With TASK, we obtain for cubic lead titanate a median energy of the optical transitions of 6.589 eV.
Calculations on GeZrO3 (Pm-3m) with rev-vdW-DF2+U yield a median energy of the optical transitions of 4.347 eV.
With GGA-PBEsol, we obtain for M'-type lutetium tantalate a median energy of the optical transitions of 8.469 eV.
Calculations on 2H-YCuO2 (P63/mmc) with G0W0+BSE yield a median energy of the optical transitions of 5.934 eV.